- V3Mn4C5 in P-3m1, No. 164: DFT-r2SCAN volume of the unit cell (Z = 1) 115.6 Å³
- AlAu3 in Pm-3m, No. 221: r2SCAN+D3(BJ) unit cell volume 66.08 Å³, number of atoms in the cell 4
- LuCo2P in Cmcm, No. 63: DFT-PBE cell volume 227.7 Å³, number of atoms in the cell 16
- WMo2Pt6 in C2/m: EAM (force field) unit cell volume 281.2 Å³, number of atoms in the cell 18
- La2SbTe in R-3m, No. 166: SG4 volume of the conventional unit cell (hexagonal axes, 12 atoms) 395.2 Å³
- LaCrGe3 in P63/mmc, No. 194: DFT-r2SCAN cell volume (10 atoms) 198.0 Å³
- Pb2HfTiO6 in Pmm2: DFT-PBEsol volume of the conventional unit cell 133.1 Å³, number of atoms in the cell 10
- RbEuTa2O7 in P4/mmm, No. 123: DFT-r2SCAN conventional cell volume 166.2 Å³, number of atoms in the cell 11, volume per atom 15.11 Å³
- Be3SiB2 in I-42d, No. 122: DFT-PBE cell volume V 206.9 Å³, number of atoms in the cell 24
- AgPtO2 in P2/m, No. 10: DFT-r2SCAN unit cell volume (8 atoms) 108.6 Å³
- C6H14AgN4O12 in P-1, No. 2: rVV10 volume of the conventional unit cell 343.8 Å³, number of formula units Z 1
- Sc6MnSn2 in P-62m: DFT-r2SCAN unit cell volume (Z = 1) 206.9 Å³, volume per atom 22.99 Å³
- CsCr3O8 in P-3m1, No. 164: DFT-r2SCAN volume of the conventional unit cell (12 atoms) 204.1 Å³
- Mo4S7Te in P3m1, No. 156: r2SCAN+D3(BJ) unit-cell volume 224.4 Å³, number of formula units Z 1
- MgZnBe4N4 in P2/m, No. 10: HSEsol unit cell volume 74.50 Å³, number of atoms in the cell 10
- Rb4Li2La3H11 in I4mm, No. 107: DFT-PBE unit cell volume (40 atoms) 834.8 Å³
- full-Heusler MnFe2Si: DFT-PBEsol volume of the conventional unit cell 168.2 Å³, number of formula units Z 4, volume per atom 10.51 Å³
- Co5Al3 in Cmmm: DFT-r2SCAN unit-cell volume (Z = 2) 182.7 Å³
- Ca2CuO3 in Immm, No. 71: DFT-r2SCAN unit-cell volume 149.9 Å³, number of formula units Z 2
- PtZnSi4N4 in P42/mcm, No. 132: PET-MAD-S 1.6 (machine-learned potential) unit-cell volume (Z = 2) 574.4 Å³
- InS in R3m, No. 160: PBE+D3(BJ) volume of the conventional unit cell (hexagonal axes, Z = 6) 314.7 Å³, volume per atom 26.22 Å³
- K2Li2ZrTe4 in C222: DFT (LDA) conventional cell volume 563.1 Å³, number of atoms in the cell 18
- NaNCO in R3m, No. 160: r2SCAN+rVV10 unit cell volume (hexagonal axes, Z = 3) 160.5 Å³, volume per atom 13.38 Å³
- AlNbC2 in P63mc, No. 186: optB88-vdW unit cell volume 106.4 Å³, number of formula units Z 2, volume per atom 13.30 Å³